DFT results

compound	space group	functional	volume of the conventional unit cell (hexagonal axes) [Å³]	number of atoms in the cell
ZrWC2	R-3m	r²SCAN	137.9	12